Sc3Ru2PdIn3 (space group P-62m) by r2SCAN -> unscreened free-carrier plasma energy ħω_p 3.42 eV, smallest eigenvalue of the unscreened plasma frequency tensor 3.17 eV, lowest plasmon excitation energy 11.29 eV, solar-weighted absorptance of an optically thick sample 41 %, light transmittance τv of a 10 nm layer 26 %, width of the hyperbolic region 0.00 eV